First-principles data

| Compound | Space group | Method | Result |
|---|---|---|---|
| monoclinic hafnium oxide | P2_1/c | PET-OMAD-S (machine-learned potential) | unit cell volume (Z = 4) 135.9 Å³; volume per atom 11.33 Å³ |
| Ir3InB | R-3m | GGA-PBEsol | unit-cell volume (hexagonal axes) 425.3 Å³; number of atoms in the cell 30; volume per atom 14.18 Å³ |
| C17H10N5O8Se4 | P-1 | r2SCAN+D3(BJ) | unit cell volume (Z = 2) 1040 Å³ |
| Nb2Se5 | Pmma | MACE-MPA-0 (machine-learned potential) | cell volume V (Z = 2) 382.0 Å³; volume per atom 27.28 Å³ |
| IrSb3 (iridium triantimonide) | Im-3 | revPBE+D3 | unit cell volume 790.1 Å³; number of atoms in the cell 32 |
| InGa3P2As2 | Cm | GAM | volume of the conventional unit cell 385.8 Å³; number of formula units Z 2 |
| K2MgSn | Cmcm | r²SCAN | volume of the conventional unit cell (Z = 4) 626.2 Å³ |
| Tl3HgTeO5 | P-1 | r2SCAN+rVV10 | unit cell volume (Z = 2) 363.6 Å³ |
| LaRuGa3 | I4mm | PET-OMat-S (machine-learned potential) | volume of the conventional unit cell (Z = 2) 203.5 Å³ |
| MnFeCo20Ni2 | Amm2 | SevenNet-0 (machine-learned potential) | volume of the unit cell (48 atoms) 513.6 Å³ |
| TiW | P2_1/m | DFT-LDA | unit cell volume (Z = 2) 61.49 Å³ |
| VPt6Ag | P4/mmm | r²SCAN | unit cell volume 121.0 Å³; number of formula units Z 1; volume per atom 15.12 Å³ |
| BeSO4 (beryllium sulfate) | F-43m | GGA-PBE | unit-cell volume (Z = 4) 360.3 Å³; volume per atom 15.01 Å³ |
| AuCu3-type YIn3 | Pm-3m | GGA-PBE | cell volume V (Z = 1) 100.8 Å³ |
| monoclinic Cr3Se4 | - | MACE-MPA-0 (machine-learned potential) | unit cell volume (14 atoms) 282.8 Å³; volume per atom 20.20 Å³ |
| NaNiOsO4 | P2/c | r2SCAN+U | unit-cell volume 172.1 Å³; number of atoms in the cell 14; volume per atom 12.29 Å³ |
| WN (tungsten mononitride) | P6_3mc | GGA-PBE | cell volume V 47.39 Å³; number of atoms in the cell 4; volume per atom 11.85 Å³ |
| KSnSb | R3m | r2SCAN+rVV10 | unit-cell volume (hexagonal axes) 325.0 Å³; number of formula units Z 3; volume per atom 36.11 Å³ |
| AcTe | Fm-3m | r²SCAN | volume of the unit cell 301.1 Å³; number of atoms in the cell 8 |
| CsRbReS4 | P2_1/m | r2SCAN+rVV10 | volume of the unit cell 429.1 Å³; number of formula units Z 2 |
| LaScYSbO6 | R3 | GGA-PBE | unit cell volume (hexagonal axes, 30 atoms) 450.3 Å³; volume per atom 15.01 Å³ |
| Pd5AuSb | P4/mmm | r²SCAN | unit cell volume (7 atoms) 119.6 Å³; volume per atom 17.08 Å³ |
| Mo5V3 | Cmmm | GGA-PBEsol | volume of the conventional unit cell (Z = 2) 229.9 Å³ |
| Zn2MgO3 | P-3m1 | SG4 | unit cell volume (6 atoms) 57.67 Å³ |
| MgZn4O5 | I4/mmm | PET-OMAD-S (machine-learned potential) | volume of the unit cell 193.0 Å³; number of formula units Z 2 |
| KLiS2O7 | P2 | HSE | unit cell volume (Z = 1) 184.2 Å³ |
| spinel magnesium indium sulfide | - | r2SCAN+rVV10 | conventional cell volume 1247 Å³; number of atoms in the cell 56; volume per atom 22.27 Å³ |
| CMo2 | P-3m1 | HSE | unit cell volume 36.75 Å³; number of formula units Z 1 |
| GaAl2B2P2N3 | Cm | GGA-PBEsol | cell volume V 227.0 Å³; number of formula units Z 2; volume per atom 11.35 Å³ |
| CdSnBr6 | P3 | r²SCAN | cell volume (Z = 3) 753.4 Å³; volume per atom 31.39 Å³ |
| L12-ordered Au3Cu | - | r2SCAN+D4 | unit cell volume (Z = 1) 63.98 Å³; volume per atom 15.99 Å³ |
| Fe3Pt | R-3m | r²SCAN | unit cell volume (hexagonal axes, 12 atoms) 156.8 Å³ |